DFT results

formula & symmetry & theory & result \\
\hline
tetragonal RbTiF₅ & P4/m & DFT (r2SCAN) & static dielectric constant 9.7 \\
spinel CuIn₅S₈ & - & r2SCAN+rVV10 & formation energy -0.75 eV/atom \\